Simulation summary

r2SCAN with HSE06 band edges gives interstitial H in InSiO3 [P-31m] (in the growth that favours it most) a formation energy with Fermi level at valence band top (charge +1) of -0.93 eV, a formation energy with Fermi level at valence band top (charge 0) of 2.51 eV and a formation energy with Fermi level at valence band top (charge -1) of 5.36 eV. r2SCAN with HSE06 band edges predicts that a F-for-S substitution (FS) in Ag2MgGeS4 [I-4, No. 82] (Δμ at the growth limit of lowest defect ΔHf) (remark: further charges may be stable) has a formation energy with Fermi level at valence band top (charge +1) of 0.53 eV and a formation energy with Fermi level at valence band top (charge -1) of 3.65 eV. r2SCAN+rVV10 with HSE06 band edges gives a La-for-Sr substitution (LaSr) in strontium thioindate [Fddd, No. 70] (8a site (0.12, 0.12, 0.12), most favorable growth conditions for the defect) (remark: further charges may be stable) a formation energy with Fermi level at valence band top (charge +1) of -1.83 eV. r2SCAN with HSE06 band edges predicts that S on Cl's site in Pb2NbO2(SeO3)2Cl [P21] (in the growth that favours it most) (remark: further charges may be stable) has a formation energy with Fermi level at valence band top (charge +3) of -0.23 eV, a formation energy with Fermi level at valence band top (charge +2) of 1.28 eV, a formation energy with Fermi level at valence band top (charge +1) of 2.91 eV, a formation energy with Fermi level at valence band top (charge 0) of 4.16 eV and a formation energy with Fermi level at valence band top (charge -1) of 5.67 eV. r2SCAN+rVV10 with HSE06 band edges gives a Zn-on-Mg antisite (ZnMg) in ordered Mg0.75Zn0.25Se [P-43m, No. 215] (Δμ at the growth limit of lowest defect ΔHf) a formation energy with Fermi level at valence band top (charge +2) of 0.70 eV and a formation energy with Fermi level at valence band top (charge 0) of 0.02 eV. r2SCAN+rVV10 with HSE06 band edges predicts that a Sc-for-Zr substitution (ScZr) in 1T-zirconium(IV) selenide [P-3m1, No. 164] (Δμ at the growth limit of lowest defect ΔHf) has a formation energy with Fermi level at valence band top (charge 0) of 0.72 eV and a formation energy with Fermi level at valence band top (charge -1) of 0.72 eV. r2SCAN with HSE06 band edges predicts that an Y vacancy defect (VY) in YScO2(O2) [Cm, No. 8] (in equilibrium with the host's decomposition products) has a formation energy with Fermi level at valence band top (charge +2) of 2.40 eV. r2SCAN+rVV10 with HSE06 band edges predicts that a Sn vacancy defect (VSn) in AgCuZnSnSe4 [I-4, No. 82] (Δμ at the growth limit of lowest defect ΔHf) (remark: further charges may be stable) has a formation energy with Fermi level at valence band top (charge +2) of 2.21 eV, a formation energy with Fermi level at valence band top (charge +1) of 2.39 eV and a formation energy with Fermi level at valence band top (charge 0) of 2.73 eV. r2SCAN with HSE06 band edges predicts that a F-for-S substitution (FS) in AgCu2SbS4 [I-42m, No. 121] (Δμ at the growth limit of lowest defect ΔHf) has a formation energy with Fermi level at valence band top (charge -1) of 1.49 eV. r2SCAN with HSE06 band edges gives an As-for-Ge substitution (AsGe) in strontium orthogermanate [P21/c, No. 14] (Δμ at the growth limit of lowest defect ΔHf) a formation energy with Fermi level at valence band top (charge +1) of -3.28 eV and a formation energy with Fermi level at valence band top (charge -1) of 4.77 eV. r2SCAN with HSE06 band edges predicts that a native F interstitial (F_{i}) in Sr3B6O11F2 [P21, No. 4] (Δμ at the growth limit of lowest defect ΔHf) has a formation energy with Fermi level at valence band top (charge 0) of 2.97 eV and a formation energy with Fermi level at valence band top (charge -1) of 4.00 eV. r2SCAN with HSE06 band edges predicts that a F-on-Sb antisite (FSb) in SrMgSbF [P4/nmm, No. 129] (Δμ at the growth limit of lowest defect ΔHf) has a formation energy with Fermi level at valence band top (charge +1) of 0.83 eV, a formation energy with Fermi level at valence band top (charge 0) of 1.74 eV, a formation energy with Fermi level at valence band top (charge -1) of 3.55 eV and a formation energy with Fermi level at valence band top (charge -2) of 5.89 eV. r2SCAN with HSE06 band edges predicts that a Hf vacancy defect (VHf) in ordered Sr0.75Ca0.25HfO3 [Pm, No. 6] (2c site at fractional coordinates (0.49, 0.25, 0.97), growth optimized for forming this defect) has a formation energy with Fermi level at valence band top (charge +1) of 5.78 eV, a formation energy with Fermi level at valence band top (charge 0) of 7.24 eV and a formation energy with Fermi level at valence band top (charge -1) of 9.32 eV. r2SCAN with HSE06 band edges gives N on O's site in NaCaSiO3(OH) [P21] (site 2a at 0.29 0.69 0.29, in the growth that favours it most) a formation energy with Fermi level at valence band top (charge +2) of 1.05 eV, a formation energy with Fermi level at valence band top (charge +1) of 1.95 eV, a formation energy with Fermi level at valence band top (charge 0) of 4.04 eV and a formation energy with Fermi level at valence band top (charge -1) of 6.35 eV. r2SCAN with HSE06 band edges predicts that a Cl-for-O substitution (ClO) in SrCa2O3 [P-3m1, No. 164] (1b (0 0 0.5), allowed μi giving the lowest defect E_form) has a formation energy with Fermi level at valence band top (charge +1) of -2.22 eV and a formation energy with Fermi level at valence band top (charge 0) of 2.75 eV. r2SCAN+rVV10 with HSE06 band edges predicts that a Mo vacancy defect (VMo) in ordered W0.5Mo0.5TeSe [P-6m2, No. 187] (Δμ at the growth limit of lowest defect ΔHf) has a formation energy with Fermi level at valence band top (charge +2) of 3.17 eV, a formation energy with Fermi level at valence band top (charge +1) of 2.85 eV, a formation energy with Fermi level at valence band top (charge 0) of 2.53 eV and a formation energy with Fermi level at valence band top (charge -2) of 4.84 eV.